{"formula": "Mo2B/SiGe(110) interface", "xc": "r2SCAN with HSE06 band edges", "remark": "this method failed its lab check", "n-type SBH [eV]": 0.65, "p-type SBH [eV]": 0.39}
{"formula": "Y3Si5/InAlP2(001) interface", "xc": "r2SCAN with HSE06 band edges", "remark": "this method failed a lab check: a barrier's change between two contacts on one III–V crystal; this method failed a lab check: a barrier's change between two nitrides or other such compounds on Si or Ge", "n-type SBH [eV]": 1.08, "p-type SBH [eV]": 1.15}